With DFT (LDA), we obtain for the (010) surface of Ti2N2O [Cmc21] (12.0 Å film) a CBM depth below vacuum of 3.06 eV.

With DFT-PBEsol, we obtain for monoclinic IrO₄Y (001) [P2₁/c] (7.2 Å thick) a CBM depth below vacuum of 4.78 eV.

With DFT (r2SCAN), we obtain for BrGa₃Ge₃Na₄O₁₂ sodalite (211) (outermost layer half a layer of O, subsurface O, half a layer of Na, NaGaGeO (out of NaGaGeO₂) and 2 O, from the bulk band edges) a CBM depth below vacuum of 3.67 eV.

Calculations on tetragonal Ba₄O₁₀Zr₃ (001) [I4/mmm] (outermost layer O, subsurface Ba, from the bulk band edges) with hybrid DFT (HSE06) yield a CBM depth below vacuum of 0.04 eV.

Calculations on tetragonal Ba₃GeO₅ (100) [I4/mcm] (outermost layer Ba, subsurface 2 O, from the bulk band edges) with hybrid DFT (HSE06) yield a CBM depth below vacuum of -0.45 eV.

Calculations on triclinic CuNi₉O₁₀ (103̄) [P1̄] (outermost layer CuNi₉O₁₀, subsurface CuNi₉O₁₀, from the bulk band edges) with r2SCAN+U yield a CBM depth below vacuum of 3.60 eV.

With r2SCAN+rVV10, we obtain for the (103) surface of TeF4 [P212121] (ending in half a plane of F over F (out of TeF3), half a plane of Te2F2, TeF2 (out of TeF3), 2 F, 2 F, half a plane of F and 2 F, from the bulk band edges) a CBM depth below vacuum of 3.57 eV.

Calculations on a 2D sheet of Bi₂BrIO₂ with DFT (LDA) (remark: doubtful) yield a CBM depth below vacuum of 5.34 eV.

Calculations on orthorhombic Ba₃O₇Sn₂ (010) [Cmmm] (outermost layer O, subsurface Ba, from the bulk band edges) with hybrid DFT (HSE06) yield a CBM depth below vacuum of 0.94 eV.

With r2SCAN+rVV10, we obtain for monoclinic BaS₄W (010) [P2₁/c] (outermost layer S, subsurface S and S, from the bulk band edges) a CBM depth below vacuum of 4.47 eV.

Calculations on monoclinic OS₂Tm₂ (102̄) [P2₁/c] (outermost layer S, subsurface Tm, from the bulk band edges) with DFT (r2SCAN) (remark: 4f levels left out) yield a CBM depth below vacuum of 2.79 eV.

With hybrid DFT (HSE06), we obtain for orthorhombic AgInSTe (110) [I2₁2₁2₁] (outermost layer S, subsurface AgIn, from the bulk band edges) a CBM depth below vacuum of 4.74 eV.

Calculations on monoclinic O₈Ru₃Sr₂ (100) [C2/m] (outermost layer Sr, subsurface 4 O, from the bulk band edges) with DFT (r2SCAN) (remark: The ionisation energy lies outside the usual range, so it may be wrong) yield a CBM depth below vacuum of 1.28 eV.

With DFT (r2SCAN), we obtain for triclinic Zn₃(HPO₄)(SeO₃)₂·H₂O (211̄) [P1̄] (outermost layer O, subsurface HO₈Se, from the bulk band edges) a CBM depth below vacuum of 2.71 eV.

With HSEsol, we obtain for orthorhombic BaCaO₂ (010) [Pnma] (3.7 Å thick) a CBM depth below vacuum of 0.78 eV.

Calculations on the (010) surface of RbLiCdS2 [C2/m] (4.2 Å film) with hybrid DFT (HSE06) yield a CBM depth below vacuum of 2.06 eV.